First-principles data

CdSn2O2IBr (Cm) was studied in r²SCAN+rVV10, where its cell volume (Z = 2) equals 332.2 Å³.